DFT results

At the CAM-B3LYP level, K3In2Br5 (space group I4/mmm) (+1.12% shear strain between [110] and [001]) (remark: without LO-TO splitting) shows an ω_max(Γ) of 135 cm^-1.
At the MACE-MPA-0 (machine-learned potential) level, NaLiCdI4 (space group P2/m) shows a volume per atom of 35 Å³/atom.